DFT results

Formula	Space group	Theory	Elastic constant C11 [GPa]	Elastic constant C12 [GPa]	Elastic constant C13 [GPa]	Elastic constant C22 [GPa]	Elastic constant C23 [GPa]	Elastic constant C33 [GPa]
ThReB4	Cmmm	r²SCAN	507	97.0	128	512	139	460
Ti3NiIr2In2Ga	Amm2	r²SCAN	247	96.6	119	291	138	281